At the r2SCAN with spin–orbit coupling level, Sn<sub>4</sub>TeSe<sub>2</sub>S (P2/m, no. 10) (remark: The undoped crystal's own electrons and holes change the coefficient by 10 μV/K or more up to 10¹⁹ per cm³ at 300 K, up to 10²⁰ at 600 K and up to 10²⁰ at 900 K, and the second set's often at heavier doping and lower temperature too. Those values, of which some even have their sign reversed, hang on the overlap, and on giving electrons and holes the same relaxation time. r2SCAN can close a real gap. HSE06 gives these bands no gap) shows an intrinsic carrier concentration at 300 K of 2.4e+19 cm⁻³, an intrinsic carrier concentration at 600 K of 3.9e+19 cm⁻³ and an intrinsic carrier concentration at 900 K of 6.8e+19 cm⁻³. At the HSE06 with spin–orbit coupling level, Sr2Sn (Pnma) shows an intrinsic carrier concentration at 300 K of 1.2e+14 cm⁻³, an intrinsic carrier concentration at 600 K of 1.1e+17 cm⁻³ and an intrinsic carrier concentration at 900 K of 1.9e+18 cm⁻³. At the HSE06 with spin–orbit coupling level, chalcopyrite ZnSiAs2 (I-42d) shows an intrinsic carrier concentration at 900 K of 1.4e+15 cm⁻³. According to r2SCAN with spin–orbit coupling, cubic perovskite RbHgF<sub>3</sub> (Pm-3m, no. 221) (remark: The undoped crystal's own electrons and holes change the coefficient by 10 μV/K or more up to 10¹⁸ per cm³ at 900 K, and the second set's often at heavier doping and lower temperature too. Those values hang on the gap, and on giving electrons and holes the same relaxation time. r2SCAN usually makes a gap too narrow. HSE06 gives these bands a gap of 2.21 eV) has an intrinsic carrier concentration at 600 K of 6.2e+15 cm⁻³ and an intrinsic carrier concentration at 900 K of 2.7e+17 cm⁻³. At the HSE06 with spin–orbit coupling level, NbSiSb (P4/nmm, no. 129) shows an intrinsic carrier concentration at 300 K of 6.8e+20 cm⁻³, an intrinsic carrier concentration at 600 K of 7.2e+20 cm⁻³ and an intrinsic carrier concentration at 900 K of 7.9e+20 cm⁻³. According to HSE06 with spin–orbit coupling, rock-salt TiC (Fm-3m) has an intrinsic carrier concentration at 300 K of 1.9e+21 cm⁻³, an intrinsic carrier concentration at 600 K of 1.9e+21 cm⁻³ and an intrinsic carrier concentration at 900 K of 1.9e+21 cm⁻³. At the r2SCAN with spin–orbit coupling level, YAlC (Cmcm) (remark: The undoped crystal's own electrons and holes change the coefficient by 10 μV/K or more up to 10²¹ per cm³ at 300 K, up to 10²¹ at 600 K and up to 10²¹ at 900 K, and the second set's often at heavier doping and lower temperature too. Those values, of which some even have their sign reversed, hang on the overlap, and on giving electrons and holes the same relaxation time. r2SCAN can close a real gap. HSE06 gives these bands no gap) shows an intrinsic carrier concentration at 300 K of 8.8e+20 cm⁻³, an intrinsic carrier concentration at 600 K of 9e+20 cm⁻³ and an intrinsic carrier concentration at 900 K of 9.5e+20 cm⁻³. At the r2SCAN with spin–orbit coupling level, scheelite-type AgIO<sub>4</sub> (remark: The undoped crystal's own electrons and holes change the coefficient by 10 μV/K or more up to 10¹⁸ per cm³ at 300 K, up to 10²⁰ at 600 K and up to 10²¹ at 900 K, and the second set's often at heavier doping and lower temperature too. Those values, of which some even have their sign reversed, hang on the gap, and on giving electrons and holes the same relaxation time. r2SCAN usually makes a gap too narrow. HSE06 gives these bands a gap of 1.62 eV; The holes are so heavy that they may hop rather than move in bands, which the calculation assumes) shows an intrinsic carrier concentration at 300 K of 2.9e+16 cm⁻³, an intrinsic carrier concentration at 600 K of 4.1e+18 cm⁻³ and an intrinsic carrier concentration at 900 K of 2.6e+19 cm⁻³.